formula, space group, system, functional, remark, result
HfO2, Pca21, "Si migration by the interstitial mechanism, polar orthorhombic, charge +4", HSE06, -, migration energy barrier along the [0 0 1] direction 1.96 eV
GaAs, -, "H_i diffusion, zinc-blende, q=+1", RPA+ on r²SCAN's orbitals, -, E_mig for diffusion in three dimensions 0.71 eV
ZnSe, -, "Ga migration by the interstitial mechanism, zinc-blende, charge +1", RPA+ on r²SCAN's orbitals, this method missed its lab check, E_mig for diffusion in three dimensions 0.68 eV
tetragonal HfSiO4, "I41/amd, No. 141", "W_i diffusion, zircon-type, q=+2, unpaired electrons: 2", HSE06, -, migration energy barrier along the [0 0 1] direction 1.18 eV
tetragonal SnO, "P4/nmm, No. 129", "Br_i diffusion, tetragonal, q=+1", HSE06, -, migration energy barrier Em parallel to the (0 0 1) plane 1.05 eV
Al2O3, -, "N_i diffusion, corundum, q=+3", RPA+ on r²SCAN's orbitals, "r2SCAN's barrier changed by +0.36 eV from the smaller supercell to the larger, so it may not be converged in the cell's size; this method missed its lab check", E_mig for diffusion in three dimensions 3.37 eV